Q: What does r²SCAN+rVV10 give for SnHPO4 (P21/c)?
A: The field gradient Vzz (P) is -1.90 ×10²¹ V/m² and the field gradient's asymmetry (P) is 0.79.

Task: estimate the r²SCAN+rVV10 result for C18H14CuN8 (P-1, No. 2).
Answer: field gradient Vzz (Cu) -14.0 ×10²¹ V/m², field gradient's asymmetry (Cu) 0.31, quadrupole coupling size (Cu) 74.2 MHz and highest NQR line (Cu) 37.7 MHz